Formula	Symmetry	Theory	Result
monoclinic Cd2HgAsI3	Pm, no. 6	r²SCAN	unit cell volume (7 atoms) 272.8 Å³; volume per atom 38.97 Å³
cubic Ni3Al15Ge4	Im-3m, no. 229	r²SCAN	volume of the conventional unit cell (88 atoms) 1470 Å³; volume per atom 16.70 Å³